Simulation summary

Calculations on Nb (110) bonded to rock salt-type MgO (001) with r²SCAN+rVV10 (remark: this method failed a lab check: a work of adhesion's change between two substrates) yield a reversible work per unit area to separate the interface into two free surfaces of 0.83 J/m^2, an interfacial work of adhesion (bounded above by 2γ of the metal) of 0.83 J/m^2 and a θc of 132 degrees.
With r²SCAN+rVV10, we obtain for Sn (100) bonded to thortveitite-type Sc2Si2O7 (110) (remark: this method failed a lab check: a work of adhesion's change between two substrates) a reversible work per unit area to separate the interface into two free surfaces of 0.39 J/m^2, an interfacial work of adhesion (bounded above by 2γ of the metal) of 0.39 J/m^2 and a θc of 110 degrees.
Calculations on rhombohedral PdCoO2 (0001) on top of orthorhombic Bi2MoO6 (120) with r²SCAN+rVV10 (remark: this method failed a lab check: work of separation) yield a work per unit area to separate the interface into two free surfaces of 1.98 J/m^2.
Calculations on tetragonal YB4 (001) on top of scheelite-type CaWO4 (001) with r²SCAN+rVV10 (remark: this method failed a lab check: work of separation) yield a work per unit area to separate the interface into two free surfaces of 1.85 J/m^2.
Calculations on cubic YPt3 (100) on top of cubic LaSb (100) with r²SCAN+rVV10 yield a work per unit area to separate the interface into two free surfaces of 2.63 J/m^2 and a d_min (film–substrate) of 2.64 Å.
With r²SCAN+rVV10, we obtain for D019 Ti3Al (10-10) on top of orthorhombic Al4CO4 (010) (remark: this method failed a lab check: work of separation) a work per unit area to separate the interface into two free surfaces of 2.34 J/m^2.
With r²SCAN+rVV10, we obtain for tetragonal AlInAs2 (100) [zincblende (110)] on top of tetragonal MgF2 (110) a work per unit area to separate the interface into two free surfaces of 0.45 J/m^2, a d_min (film–substrate) of 1.87 Å and an interface dipole (ID) of 0.41 eV.
Calculations on hexagonal WN (10-10) on top of body-centered cubic W (100) with r²SCAN+rVV10 yield a work per unit area to separate the interface into two free surfaces of 4.11 J/m^2, a d_min (film–substrate) of 2.01 Å and a work function of WN minus that of W of 0.567 eV.
With r²SCAN+rVV10, we obtain for cubic FeCo (110) on top of tetragonal Si3Ge (112) [diamond structure (110)] (remark: this method failed a lab check: work of separation) a work per unit area to separate the interface into two free surfaces of 3.56 J/m^2.
Calculations on Re (0001) bonded to Zr-terminated orthorhombic perovskite-type SrZrO3 (101) with r²SCAN+rVV10 (remark: this method failed a lab check: a work of adhesion's change between two substrates) yield a reversible work per unit area to separate the interface into two free surfaces of 1.52 J/m^2, an interfacial work of adhesion (bounded above by 2γ of the metal) of 1.52 J/m^2 and a θc of 122 degrees.
Calculations on trigonal La2O3 (0001) on top of monoclinic Bi2Se3O10 (110) with r²SCAN+rVV10 yield a work per unit area to separate the interface into two free surfaces of 0.66 J/m^2, a d_min (film–substrate) of 1.99 Å and an interface dipole (ID) of -0.28 eV.
Calculations on R-3m PdCoO2(0001) on Pm-3m Sc3InN(100), fit 3 with r²SCAN+rVV10 yield a work per unit area to separate the interface into two free surfaces of 5.44 J/m^2, a d_min (film–substrate) of 2.00 Å and a work function of PdCoO2 minus that of Sc3InN of 4.50 eV.
With r²SCAN+rVV10, we obtain for cubic Cu3Au (100) on top of M'-type GdTaO4 (001) (remark: this method failed a lab check: work of separation) a work per unit area to separate the interface into two free surfaces of 1.12 J/m^2.
With r²SCAN+rVV10, we obtain for P63/mmc Ti2AlC(0001) on P6/mmm YCu5(10-10) a work per unit area to separate the interface into two free surfaces of 3.62 J/m^2, a d_min (film–substrate) of 2.32 Å and a work function of Ti2AlC minus that of YCu5 of 0.46 eV.
With r²SCAN+rVV10, we obtain for P-1 HfZrO4(001) [baddeleyite (001)] on Fd-3m La2Sn2O7(100) a work per unit area to separate the interface into two free surfaces of 1.80 J/m^2, a d_min (film–substrate) of 2.03 Å and an interface dipole (ID) of 0.27 eV.
With r²SCAN+rVV10, we obtain for cubic ZnSe (110) on top of cubic YNiBi (110) a work per unit area to separate the interface into two free surfaces of 0.94 J/m^2, a d_min (film–substrate) of 2.31 Å and an interface dipole (ID) of 1.17 eV.
Calculations on orthorhombic Cu3Sn (001) on top of β-TeO3 (11-20) with r²SCAN+rVV10 (remark: this method failed a lab check: work of separation) yield a work per unit area to separate the interface into two free surfaces of 2.31 J/m^2.
With r²SCAN+rVV10, we obtain for hexagonal Si3N4 (0001) on top of β-Zr2N2S (0001) a work per unit area to separate the interface into two free surfaces of 3.69 J/m^2, a d_min (film–substrate) of 1.75 Å and an interface dipole (ID) of 0.48 eV.
With r²SCAN+rVV10, we obtain for rhombohedral MgAl2Se4 (0001) on top of trigonal Pd3P2S8 (0001) a work per unit area to separate the interface into two free surfaces of 0.09 J/m^2, a d_min (film–substrate) of 3.71 Å and an interface dipole (ID) of 0.04 eV.
Calculations on bcc Cr (110) on top of cubic In2O3 (110) with r²SCAN+rVV10 (remark: this method failed a lab check: work of separation) yield a work per unit area to separate the interface into two free surfaces of 3.20 J/m^2.
Calculations on P-3m1 PtSe2(0001) on P63/mmc Ti2AlN(0001) with r²SCAN+rVV10 yield a work per unit area to separate the interface into two free surfaces of 2.92 J/m^2, a d_min (film–substrate) of 2.37 Å and a work function of PtSe2 minus that of Ti2AlN of 0.08 eV.
With r²SCAN+rVV10, we obtain for orthorhombic PtO2 (110) on top of monoclinic Ag2SiS3 (001) a work per unit area to separate the interface into two free surfaces of 0.94 J/m^2, a d_min (film–substrate) of 2.21 Å and an interface dipole (ID) of 1.39 eV.
Calculations on half-Heusler NbFeSb (110) on top of orthorhombic LaYO3 (100) with r²SCAN+rVV10 yield a work per unit area to separate the interface into two free surfaces of 2.10 J/m^2, a d_min (film–substrate) of 1.99 Å and an interface dipole (ID) of 1.48 eV.
With r²SCAN+rVV10, we obtain for monoclinic As2Te3 (100) on top of orthorhombic GeF2 (100) a work per unit area to separate the interface into two free surfaces of 0.16 J/m^2, a d_min (film–substrate) of 3.34 Å and an interface dipole (ID) of -0.07 eV.